DFT results

Li<sub>2</sub>ZnGeTe<sub>4</sub> (#121) was studied in PET-MAD-S 1.6 (machine-learned potential), where its volume of the unit cell (Z = 2) equals 469.9 Å³.
Within GGA-PBE, ordered PbTe<sub>0.75</sub>Se<sub>0.25</sub> (#221) is found to have a volume of the unit cell (8 atoms) of 273.7 Å³.
Within MS-B86bl, In<sub>3</sub>GaPAs<sub>3</sub> (#156) is found to have a volume of the unit cell of 215.0 Å³ and a number of atoms in the cell of 8.
HfV<sub>2</sub>C<sub>2</sub> (#166) was studied in r2SCAN+SOC, where its volume of the unit cell (hexagonal axes, Z = 3) equals 173.5 Å³ and its volume per atom equals 11.57 Å³.